Computed values

Rb$_{2}$LiSbS$_{4}$ [Fddd] by r²SCAN+rVV10 shifted to the HSE06 gap → static refractive index n(0) 1.98, clamped-ion dielectric permittivity ε(∞) 3.91, real refractive index (589 nm) 2.06, long-wavelength refractive-index anisotropy 0.048, refractive-index anisotropy at 589 nm 0.055, reciprocal dispersive power 16
MgCoCm$_{2}$O$_{6}$ [P2$_{1}$/c] by r²SCAN+U → magnitude of the Co spin magnetic moment with spin-orbit coupling 1.01 Bohr magnetons, Cm-site μ$_{spin}$ magnitude (incl. SO coupling) 6.20 Bohr magnetons
Cs$_{2}$SiP$_{2}$ [Ibam] by HSE06 → calculated direct band gap 2.451 eV
C$_{11}$H$_{16}$Cl$_{2}$N$_{2}$OPd [C2] by r²SCAN+rVV10 → electric field gradient (EFG) V$_{zz}$ at oxygen nuclei -18.9 ×10²¹ V/m², η$_{Q}$(O) 0.88, magnitude of C$_{Q}$(O) 11.7 MHz, O NQR frequency ν$_{NQR}$ (highest line) 3.16 MHz
In$_{5}$AlP$_{4}$As$_{2}$ [P3m1], +1% biaxial strain in the (11-20) plane by LDA (remark: doubtful: the gap is so narrow that the bands may be crossed or inverted) → calculated direct band gap 0.085 eV
TlInS [Cmcm], -2.4% biaxial strain in the (001) plane, other dimensions held by PET-OMAD-S (machine-learned potential) (remark: without LO-TO splitting) → highest optical phonon frequency at Γ 222 cm^-1
triclinic CaNiO7P2 [P-1, triclinic] by r²SCAN+U and HSE06 → total (electronic + ionic) dielectric constant 8.3
KSr$_{2}$Bi [Cmcm], (021) slab by r²SCAN+rVV10 → surface formation energy 0.41 J/m^2
TlZrF$_{5}$ [P2$_{1}$/c] by r2SCAN → second-order elastic constant C$_{44}$ 48.5 GPa, second-order elastic constant C$_{55}$ 20.6 GPa, second-order elastic constant C$_{66}$ 17.8 GPa, second-order elastic constant C$_{15}$ 2.9 GPa, second-order elastic constant C$_{25}$ -11.0 GPa, second-order elastic constant C$_{35}$ -23.1 GPa
calcium-ferrite-type CaCr$_{2}$O$_{4}$ by r²SCAN+U shifted to the HSE06 gap → RI at 589 nm (along a) 2.12, refractive index along the b axis at 589 nm 2.18, n$_{c}$(589 nm) 2.15
CrPt$_{5}$Sb [P4/mmm] by r2SCAN → log-log slope of magnetic moment versus volume 0.46, incompressibility K 201 GPa
La3PtIn [C2/m] by r2SCAN → density of states at the Fermi energy including spin-orbit interaction 0.85 per eV per atom
Ta3Mn8Ga [P3m1] by r2SCAN → Ta 5d projected DOS at the Fermi level (states/eV per Ta atom) 0.59, Mn 3d projected DOS at the Fermi level (states/eV per Mn atom) 0.53, Ga 4s projected DOS at the Fermi level (states/eV per Ga atom) 0.022, Ga 4p projected DOS at the Fermi level (states/eV per Ga atom) 0.12
Ag$_{3}$P$_{11}$ [Cm] by r2SCAN (remark: signs depend on the cell's orientation) → r42 Pockels coefficient 1.44 pm/V, r23 Pockels coefficient 1.17 pm/V, r33 Pockels coefficient -1.06 pm/V, r62 Pockels coefficient -0.40 pm/V, r21 Pockels coefficient -0.39 pm/V, r11 Pockels coefficient -0.34 pm/V
TaNb3Ni2 [Amm2] by MACE-MPA-0 (machine-learned potential) → formation energy from the elements -0.10 eV per atom
CaAg2Te2 [P-3m1] by PBEsol → orientationally averaged effective hole mass (harmonic average) 0.210 m0, Hill shear modulus 14.18 GPa, Hill Young's modulus E$_{H}$ 38.89 GPa, elastic constant C$_{11}$ 76.51 GPa, elastic constant C$_{12}$ 40.75 GPa
Zr$_{3}$SiC [Pm-3m] by r2SCAN → lowest ω$_{opt}$(Γ) (< 0 if imaginary) -60.47 cm^-1
RbAuI$_{2}$Br$_{2}$ [P2$_{1}$/c] by r²SCAN+rVV10 shifted to the HSE06 gap → static refractive index n(0) 2.57, clamped-ion dielectric permittivity ε(∞) 6.63, real refractive index (589 nm) 2.47, long-wavelength refractive-index anisotropy 0.326, refractive-index anisotropy at 589 nm 1.877, photon energy at which the direct absorption coefficient reaches 1 μm⁻¹ 1.70 eV
Y$_{2}$Au$_{2}$Ga$_{3}$ [C2/m] by r2SCAN → unscreened Drude plasma energy 4.12 eV, minimum principal-axis bare plasma energy ħω_p,min 3.64 eV, lowest plasmon energy ħω_pl 13.83 eV, Q$_{LSP}$ (−ε′/ε″) at 633 nm 0.16, percentage of solar radiation absorbed by an opaque slab 39 %, T$_{lum}$ (film thickness 10 nm) 25 %
Na$_{2}$CaO$_{2}$ [P-3m1] by PET-OMat-S+D3(BJ) (machine-learned potential) → lowest ω$_{opt}$(Γ) (< 0 if imaginary) 174.1 cm^-1, average lattice thermal conductivity at 300 K 6.717 W/(m·K), lattice contribution to the thermal conductivity normal to the c axis at 300 K 7.035 W/(m·K), lattice thermal conductivity parallel to c (300 K) 6.081 W/(m·K), lattice thermal conductivity (κ$_{xx}$ + κ$_{yy}$ + κ$_{zz}$)/3 at 300 K with one isotope per element 6.740 W/(m·K)
CuGa$_{2}$Al [P2$_{1}$/m] by r2SCAN → formation energy from the elements 0.00 eV per atom
CrSnIrO$_{6}$ [P4$_{2}$nm] by r²SCAN+U → square root of the per-axis mean-square displacement (MSD) of Cr at 0 K 0.035 Å, square root of the per-axis mean-square displacement (MSD) of Sn at 0 K 0.029 Å, square root of the per-axis mean-square displacement (MSD) of Ir at 0 K 0.024 Å, square root of the per-axis mean-square displacement (MSD) of O at 0 K 0.051 Å
Zr$_{3}$Pd$_{4}$Bi$_{3}$As [I222] by r2SCAN → volume per atom 23.3 Å³/atom
TlYVCl$_{6}$ [P-31c] by r²SCAN+U+rVV10 → frequency of the highest phonon mode 317 cm^-1